{"formula": "TiNi5", "sg": "#65", "xc": "PBEsol+DMFT", "Sommerfeld coefficient [mJ/(mol K²)]": 18.552}
{"formula": "Sc4PdAg", "sg": "#216", "xc": "DFT-r2SCAN", "E above hull [meV/atom]": 0.0, "E_coh [eV per atom]": 4.28, "Fermi-level density of states [per eV per atom]": 1.02, "unenhanced Sommerfeld coefficient γ [mJ/(mol K²)]": 14.40, "ρ [g/cm^3]": 5.21}